Computed values

According to r2SCAN, SrYPuO₆ in P3̄1c, No. 163 has a ΔE_hull of 67 meV per atom, a cohesive energy per atom of 5.94 eV atom⁻¹, a mass per unit volume of 5.93 g/cc and a formation energy per atom including spin-orbit coupling of -3.102 eV atom⁻¹.
According to r2SCAN+U, Cs₃NpO₂Cl₄ in C2/c, No. 15 has a ΔE_hull of 0.0 meV per atom and a mass per unit volume of 4.12 g/cc.
According to r2SCAN+rVV10, K₂TiP₂ in Ibam, No. 72 has a ΔE_hull of 3 meV per atom, a cohesive energy per atom of 3.59 eV atom⁻¹ and a mass per unit volume of 2.17 g/cc.
At the r2SCAN+rVV10 level, Sr5PbBr12 in C2/m shows a ΔE_hull of 55 meV per atom, a cohesive energy per atom of 3.84 eV atom⁻¹, a mass per unit volume of 4.10 g/cc and a formation energy per atom including spin-orbit coupling of -2.121 eV atom⁻¹.
At the r2SCAN level, NbIrZn₂ in F4̄3m, No. 216 shows a ΔE_hull of 21 meV per atom, a cohesive energy per atom of 4.49 eV atom⁻¹, a mass per unit volume of 11.66 g/cc and a formation energy per atom including spin-orbit coupling of -0.358 eV atom⁻¹.
At the r2SCAN level, MgAl₂Si₆O₁₆ in P1, No. 1 shows a ΔE_hull of 57 meV per atom, a cohesive energy per atom of 6.33 eV atom⁻¹ and a mass per unit volume of 2.42 g/cc.
At the r2SCAN+rVV10 level, C₁₂H₈Br₂N₄Ni in Fdd2, No. 43 shows a ΔE_hull of 276 meV per atom, a cohesive energy per atom of 5.12 eV atom⁻¹ and a mass per unit volume of 2.16 g/cc.
In experiments on Al2SiO5 (Pnma), the density is 3.25 g/cm³ (sillimanite, 293 K). According to r2SCAN, sillimanite (Al2SiO5) in Pnma has a ΔE_hull of 0.0 meV per atom, a cohesive energy per atom of 6.46 eV atom⁻¹ and a mass per unit volume of 3.24 g/cc.
According to r2SCAN+rVV10, C₄H₄CoN₂O₁₀V₄ in P2₁/m, No. 11 has a ΔE_hull of 126 meV per atom, a cohesive energy per atom of 5.57 eV atom⁻¹ and a mass per unit volume of 3.01 g/cc.
According to r2SCAN+rVV10, Rb₂TiSeS₂ in Cmcm, No. 63 has a ΔE_hull of 0.0 meV per atom, a cohesive energy per atom of 4.16 eV atom⁻¹ and a mass per unit volume of 3.48 g/cc.
According to r2SCAN+rVV10, C₃H₁₁NO₇P₂Zn in P1̄, No. 2 has a ΔE_hull of 112 meV per atom, a cohesive energy per atom of 4.30 eV atom⁻¹ and a mass per unit volume of 2.24 g/cc.
At the r2SCAN+U level, CoGaWO₆ in P4₂nm, No. 102 shows a ΔE_hull of 58 meV per atom and a mass per unit volume of 7.56 g/cc.
In the lab, CdCr2S4 (Fd-3m) shows a density of 4.259 g/cm³ (spinel, theoretical density of fully dense material). At the r2SCAN level, spinel CdCr₂S₄ in Fd3̄m, No. 227 shows a ΔE_hull of 0.0 meV per atom, a cohesive energy per atom of 3.85 eV atom⁻¹ and a mass per unit volume of 4.21 g/cc.
According to r2SCAN, Tl₃CdNp₂O₉ in P3̄m1, No. 164 has a ΔE_hull of 71 meV per atom, a cohesive energy per atom of 4.80 eV atom⁻¹, a mass per unit volume of 9.43 g/cc and a formation energy per atom including spin-orbit coupling of -2.028 eV atom⁻¹.
At the r2SCAN+rVV10 level, Ag(NH₃)I in P2₁/m, No. 11 shows a ΔE_hull of 41 meV per atom, a cohesive energy per atom of 3.10 eV atom⁻¹, a mass per unit volume of 4.52 g/cc and a formation energy per atom including spin-orbit coupling of -0.353 eV atom⁻¹.
According to r2SCAN+rVV10, IBrCl in P1, No. 1 has a ΔE_hull of 15 meV per atom, a cohesive energy per atom of 1.59 eV atom⁻¹, a mass per unit volume of 3.70 g/cc and a formation energy per atom including spin-orbit coupling of -0.179 eV atom⁻¹.